Computed values

compound; space group; method; result
hexagonal rhodium bismuth telluride Rh2BiTe; P-6m2; DFT (r2SCAN); "unit cell volume 81.88 Å³; number of atoms in the cell 4"
tetragonal aluminum chromium selenide Al2CrSe4; I-4; DFT (r2SCAN); unit cell volume (Z = 2) 355.0 Å³